DFT results

r2SCAN run on tetragonal magnesium cobalt germanide MgCoGe (P4/nmm, No. 129) finished: enthalpy of formation = -0.21 eV atom⁻¹
r2SCAN run on monoclinic rubidium strontium protactinium oxide RbSrPa2O6 (P21/m, No. 11) finished: enthalpy of formation = -3.42 eV atom⁻¹
r2SCAN+rVV10 run on α-AlF3 (R-3c, No. 167) finished: enthalpy of formation = -3.91 eV atom⁻¹; vs experimental value: formation enthalpy = -1491 kJ/mol (298 K)
r2SCAN+rVV10 run on hexagonal NbBS (P63/mmc, No. 194) finished: enthalpy of formation = -1.07 eV atom⁻¹
PBEsol+D3 run on rhombohedral Ca2AsBr (R-3m, No. 166) finished: enthalpy of formation = -1.83 eV atom⁻¹
r2SCAN run on triclinic tin sulfide SnS (P1, No. 1) finished: enthalpy of formation = -0.48 eV atom⁻¹; vs experimental value: SnS (Pnma): formation enthalpy = -100 kJ/mol (298 K)
r2SCAN+D4 run on trigonal Ge2Te3I4 (P-3m1, No. 164) finished: enthalpy of formation = -0.17 eV atom⁻¹
r2SCAN run on La2Pt2Sb (Immm) finished: enthalpy of formation = -1.23 eV atom⁻¹
r2SCAN run on Ba4NBr4F (I222) finished: enthalpy of formation = -2.39 eV atom⁻¹
r2SCAN run on orthorhombic thallium mercury fluoride TlHgF3 (Pnma, No. 62) finished: enthalpy of formation = -1.73 eV atom⁻¹
r2SCAN run on orthorhombic LiGeIrO4 (Imma, No. 74) finished: enthalpy of formation = -1.56 eV atom⁻¹
r2SCAN0 run on orthorhombic AlBO3 (Pbcn, No. 60) finished: enthalpy of formation = -2.97 eV atom⁻¹
r2SCAN+rVV10 run on orthorhombic calcium tin chloride CaSn2Cl6 (Amm2, No. 38) finished: enthalpy of formation = -1.74 eV atom⁻¹
r2SCAN+U run on monoclinic iron rhenium fluoride FeReF7 (Cm, No. 8) finished: enthalpy of formation = -2.34 eV atom⁻¹
r2SCAN run on orthorhombic Th(AsO4)Cl (Cmcm, No. 63) finished: enthalpy of formation = -2.53 eV atom⁻¹
r2SCAN run on LiMg2Ga (I4/mmm) finished: enthalpy of formation = -0.18 eV atom⁻¹
r2SCAN run on rhombohedral AlNi intermetallic (R-3m, No. 166) (remark: doubtful: it includes the strain energy of another functional's geometry) finished: enthalpy of formation = -0.42 eV atom⁻¹; vs experimental value: AlNi (Pm-3m): formation enthalpy = -118.4 kJ/mol
r2SCAN run on cubic scandium osmium silicide Sc6OsSi (Pm-3, No. 200) finished: enthalpy of formation = -0.19 eV atom⁻¹
WC run on rhombohedral NaNGeO (R3m, No. 160) finished: enthalpy of formation = -0.13 eV atom⁻¹
r2SCAN+rVV10 run on beta-CdIn2Se4 (I-4, No. 82) finished: enthalpy of formation = -0.71 eV atom⁻¹
PBE run on orthorhombic sodium zinc antimonide NaZnSb (Pnma, No. 62) finished: enthalpy of formation = -0.32 eV atom⁻¹
PET-MAD-S 1.6 (machine-learned potential) run on monoclinic Sn2Si2GeC3 (Cm, No. 8) finished: enthalpy of formation = 0.58 eV atom⁻¹
r2SCAN run on orthorhombic MnPd2 intermetallic (Pnma, No. 62) finished: enthalpy of formation = -0.41 eV atom⁻¹
LDA run on cubic Li4I3Br (Pm-3m, No. 221) finished: enthalpy of formation = -1.57 eV atom⁻¹